DFT results

Q: What does GFN1-xTB (tight binding) give for 1T-NbSe2 (P-3m1, No. 164)?
A: The unit cell volume is 51.84 Å³ and the number of atoms in the cell is 3.

Q: What does DFT (r2SCAN) give for LiFe2N2 (Cc, No. 9)?
A: The volume of the conventional unit cell (Z = 4) is 213.8 Å³.

Q: What does optB88-vdW give for Rh4NiPtAl6 (I4/mmm, No. 139)?
A: The unit cell volume (24 atoms) is 330.3 Å³.

Q: What does DFT (PBE) give for Na2ZrSe3 (C2/m, No. 12)?
A: The volume of the unit cell (Z = 4) is 588.7 Å³.

Q: What does SevenNet-0 (machine-learned potential) give for CaRuNi3O8 (R-3m)?
A: The unit cell volume (hexagonal axes, 39 atoms) is 487.1 Å³.

Task: estimate the DFT (r2SCAN) result for Ti5PdPt2 (P-4m2).
Answer: cell volume 124.8 Å³ and number of formula units Z 1

Task: estimate the LAK result for Hg5S2Te3 (I-4m2).
Answer: conventional cell volume 671.3 Å³, number of formula units Z 2 and volume per atom 33.57 Å³

Task: estimate the vdW-DF-cx result for SrCdSn (P63mc, No. 186).
Answer: unit cell volume (6 atoms) 169.5 Å³

Q: What does DFT (PBEsol) give for CaMgPd (Pnma, No. 62)?
A: The unit-cell volume (Z = 4) is 261.6 Å³ and the volume per atom is 21.80 Å³.

Task: estimate the DFT (r2SCAN) result for Cu2Co2TeO6 (C2/m, No. 12).
Answer: volume of the unit cell (22 atoms) 283.6 Å³

Task: estimate the DFT (PBEsol) result for Li2LaScTe4 (P2/m, No. 10).
Answer: conventional cell volume 221.4 Å³ and number of formula units Z 1

Task: estimate the DFT (LDA) result for Rb2Pb2STe2 (C2/m, No. 12).
Answer: unit cell volume (Z = 2) 524.5 Å³

Q: What does DFT (PBEsol) give for W2PtSi3 (Cm, No. 8)?
A: The unit-cell volume (Z = 2) is 169.3 Å³.

Q: What does DFT (r2SCAN) give for Sc3Mn4Fe14In4Sn14 (Amm2)?
A: The cell volume is 1360 Å³, the number of formula units Z is 2 and the volume per atom is 17.44 Å³.

Task: estimate the DFT (PBEsol) result for CuBe4As3 (P-6m2, No. 187).
Answer: cell volume V (Z = 1) 115.3 Å³

Q: What does DFT (PBEsol) give for CsCuO (Cmcm)?
A: The cell volume V is 304.8 Å³ and the number of formula units Z is 4.

Task: estimate the r2SCAN+rVV10 result for AgGaGeSe4 (I-4).
Answer: unit-cell volume (14 atoms) 347.5 Å³

Q: What does r2SCAN+U give for Ba2NpVO6 (C2/m, No. 12)?
A: The unit cell volume (Z = 2) is 291.4 Å³.

Q: What does SevenNet-0 (machine-learned potential) give for SmIrAl6 (P4/mmm) (remark: not the ground state)?
A: The conventional cell volume (Z = 1) is 153.0 Å³ and the volume per atom is 19.13 Å³.

Task: estimate the DFT (r2SCAN) result for RbGa2TiSbO8 (P42/m, No. 84).
Answer: unit cell volume (Z = 4) 624.0 Å³

Task: estimate the r2SCAN+U result for alpha-FeMoO4.
Answer: conventional cell volume (Z = 8) 620.2 Å³ and volume per atom 12.92 Å³

Q: What does HISS give for Fe4ZrSi3 (P4/mmm)?
A: The unit-cell volume is 89.02 Å³ and the number of atoms in the cell is 8.

Task: estimate the DFT (r2SCAN) result for CeTl (P4/mmm, No. 123).
Answer: volume of the conventional unit cell 59.46 Å³ and number of formula units Z 1

Q: What does PET-OMAD-S (machine-learned potential) give for ZrPd2Si2 (I4/mmm, No. 139)?
A: The conventional cell volume (Z = 2) is 154.7 Å³.

Q: What does DFT (r2SCAN) give for CsTcP (P4/nmm)?
A: The cell volume is 161.6 Å³ and the number of atoms in the cell is 6.

Task: estimate the DFT (r2SCAN) result for Sm3NiAl3Si2 (P-62m, No. 189).
Answer: unit-cell volume (9 atoms) 177.6 Å³

Task: estimate the PET-OMat-S (machine-learned potential) result for MnFe2 (Cmmm, No. 65).
Answer: conventional cell volume (12 atoms) 134.7 Å³

Q: What does HISS give for Ba2AuO2Cl (R-3m, No. 166)?
A: The cell volume (hexagonal axes) is 464.3 Å³, the number of formula units Z is 3 and the volume per atom is 25.79 Å³.

Task: estimate the DFT (r2SCAN) result for ZrFe6Ge6 (P6/mmm, No. 191).
Answer: volume of the unit cell 181.2 Å³, number of atoms in the cell 13 and volume per atom 13.94 Å³

Task: estimate the r2SCAN+U result for Mn3O4 (I41/a, No. 88).
Answer: unit cell volume 313.3 Å³, number of atoms in the cell 28 and volume per atom 11.19 Å³

Task: estimate the PET-OMat-S (machine-learned potential) result for AuCuSnBi (P3m1, No. 156).
Answer: unit-cell volume 91.70 Å³ and number of atoms in the cell 4

Q: What does DFT (LDA) give for Mg2Sc2Ag3Zn (P-4m2, No. 115)?
A: The cell volume V is 137.7 Å³ and the number of formula units Z is 1.